## Rb2TlZn2F7 (I4/mmm, tetragonal)
DFT (r2SCAN) results
density-of-states mass of conduction electrons: 0.59 m_0
effective density of states in the conduction band at room temperature: 1.2e+19 per cm³
CB1–CB2 separation: 0.66 eV
mh: 1.9 m_0
density-of-states mass md* for holes: 4.8 m_0
NV (300 K): 2.6e+20 per cm³